First-principles data

At the DFT (r2SCAN) level, amorphous Fe73B22W5 (remark: a learned potential made the glass) shows a vibrational contribution to the entropy at 300 K of 2.97 k_B per atom and a ZPE of 50.4 meV atom⁻¹.
According to DFT (r2SCAN), GaZn₂PdSc₄ (R-3m) has an energy above the hull (EAH) of 5 meV atom⁻¹, an E_coh per atom of 3.86 eV/atom, a total density of states (TDOS) at E_F of 0.57 per eV per atom, a bare linear specific-heat coefficient γ_b of 10.72 mJ/(mol K²) and a theoretical density of 5.51 g/cm3.
According to a learned potential, harmonic, at constant volume, without any electrons' part, on a structure that the potential relaxed and DFT didn't, Ga₄Zn₂Ba₃ (Cmmm) has a constant-volume heat capacity C_V at 298 K (MLIP, harmonic approximation) of 219.6 J/(mol K).
According to PBEsol+DMFT, Al₂Fe₃Si (P-3m1) (+2% biaxial strain parallel to (0001)) has an electronic specific-heat coefficient γ of 23.172 mJ/(mol K²).
According to PBEsol+DMFT, Fe2TeSeS2 (Pm) has an electronic specific-heat coefficient γ of 1.914 mJ/(mol K²).
At the DFT (r2SCAN) level, InAg₂Mg (Fm-3m) shows a lattice vibrational entropy at 50 K of 33.6 J/(mol K), a lattice vibrational entropy at 100 K of 78.0 J/(mol K), a lattice vibrational entropy at 200 K of 138.0 J/(mol K), a lattice vibrational entropy at 298 K of 175.6 J/(mol K), a lattice vibrational entropy at 600 K of 244.4 J/(mol K) and a lattice vibrational entropy at 1000 K of 294.8 J/(mol K).
According to r2SCAN, harmonic, at constant volume, HfBa₂O₄ (I4/mmm) has a harmonic vibrational heat capacity at 298 K calculated with r2SCAN of 149.8 J/(mol K).
According to DFT (r2SCAN), ZnSrO₂ (P3₁21) has a lattice vibrational entropy at 50 K of 11.6 J/(mol K), a lattice vibrational entropy at 100 K of 33.6 J/(mol K), a lattice vibrational entropy at 200 K of 74.8 J/(mol K), a lattice vibrational entropy at 298 K of 106.4 J/(mol K), a lattice vibrational entropy at 600 K of 170.0 J/(mol K) and a lattice vibrational entropy at 1000 K of 219.2 J/(mol K).
According to r2SCAN+rVV10, Al₂CuAgTe₄ (I-4) has a 300 K volume of 28.82 A^3/atom, a density ρ at T = 300 K of 5.30 g/cm3, a bulk modulus K_0 in the static approximation of 54 GPa, a bulk modulus B at 0 K of 54 GPa, a bulk modulus B at 300 K of 53 GPa and an isobaric heat capacity at 300 K of 189.6 J/(mol K).
At the DFT (r2SCAN) level, K₃ZnNO₃Cl₄ (Pnma) shows a heat capacity at constant volume (50 K) of 113 J/(mol K), a heat capacity at constant volume (100 K) of 187 J/(mol K), a heat capacity at constant volume (200 K) of 232 J/(mol K), a heat capacity at constant volume (298 K) of 251 J/(mol K), a heat capacity at constant volume (600 K) of 277 J/(mol K) and a heat capacity at constant volume (1000 K) of 290 J/(mol K).
At the PBEsol+DMFT level, SmYCo (Immm) (-0.5% biaxial strain in the (100) plane) shows an electronic specific-heat coefficient γ of 10.176 mJ/(mol K²).
At the PBEsol+DMFT level, PdWHf₂ (Cmmm) shows an electronic specific-heat coefficient γ of 6.640 mJ/(mol K²).
According to DFT (r2SCAN), CrMoB (Pmma) has an energy above the hull (EAH) of 59 meV atom⁻¹, an E_coh per atom of 5.40 eV/atom, a total density of states (TDOS) at E_F of 0.44 per eV per atom, a bare linear specific-heat coefficient γ_b of 3.09 mJ/(mol K²) and a theoretical density of 8.21 g/cm3.
At the DFT (r2SCAN) level, Au2Ga3Al (P-4m2) shows an energy above the hull (EAH) of 4 meV atom⁻¹, an E_coh per atom of 3.45 eV/atom, a total density of states (TDOS) at E_F of 0.30 per eV per atom, a bare linear specific-heat coefficient γ_b of 4.20 mJ/(mol K²), a theoretical density of 9.39 g/cm3 and a SOC-corrected formation energy of -0.320 eV/atom.
According to PBEsol+DMFT, TiWCSi (R3m) has an electronic specific-heat coefficient γ of 7.696 mJ/(mol K²).
At the PBEsol+DMFT level, NiCo₃Se₇S (Cm) shows an electronic specific-heat coefficient γ of 18.44 mJ/(mol K²).
At the DFT (r2SCAN) level, Ga₁₆Ru₇Zr₆ (Fm-3m) shows an energy above the hull (EAH) of 64 meV atom⁻¹, an E_coh per atom of 4.79 eV/atom, a total density of states (TDOS) at E_F of 0.42 per eV per atom, a bare linear specific-heat coefficient γ_b of 28.7 mJ/(mol K²) and a theoretical density of 8.42 g/cm3.
At the r2SCAN+U level, PdNiAg₂O₄ (P2/m) shows a heat capacity at constant volume (50 K) of 33.6 J/(mol K), a heat capacity at constant volume (100 K) of 72.0 J/(mol K), a heat capacity at constant volume (200 K) of 126.4 J/(mol K), a heat capacity at constant volume (298 K) of 156.8 J/(mol K), a heat capacity at constant volume (600 K) of 187.2 J/(mol K) and a heat capacity at constant volume (1000 K) of 194.4 J/(mol K).
According to DFT (r2SCAN), La3RhAg (Pnma) has an energy above the hull (EAH) of 7 meV atom⁻¹, an E_coh per atom of 4.49 eV/atom, a total density of states (TDOS) at E_F of 0.90 per eV per atom, a bare linear specific-heat coefficient γ_b of 10.60 mJ/(mol K²) and a theoretical density of 7.14 g/cm3.
At the PBEsol+DMFT level, a (11-20)-oriented Ni₅PtCo surface (R3m) (thickness t = 3.8 Å) shows an electronic specific-heat coefficient γ of 269.43 mJ/(mol K²).
According to DFT (r2SCAN), IrEuP (P2₁3) has an energy above the hull (EAH) of 0.0 meV atom⁻¹, an E_coh per atom of 5.45 eV/atom, a total density of states (TDOS) at E_F of 0.80 per eV per atom, a bare linear specific-heat coefficient γ_b of 5.64 mJ/(mol K²), a theoretical density of 10.2 g/cm3 and a SOC-corrected formation energy of -1.211 eV/atom.
At the r2SCAN, harmonic level, Pd₆ZrY (Fm-3m) shows a first phonon band gap edge ratio from r2SCAN (upper/lower, 1 when there is no gap) of 1, a r2SCAN ZPE of 25.8 meV atom⁻¹ and a S_vib(298 K, r2SCAN) of 292.0 J/(mol K).
According to DFT (r2SCAN), W-Ti-Al metallic glass (19 at.% Ti and 18 at.% Al, balance W) (remark: a learned potential made the glass; some cells are partly ordered) has a vibrational contribution to the entropy at 300 K of 4.01 k_B per atom and a ZPE of 33.3 meV atom⁻¹.
At the PBEsol+DMFT level, Fe₅Co₃ (Pmm2) shows an electronic specific-heat coefficient γ of 134.72 mJ/(mol K²).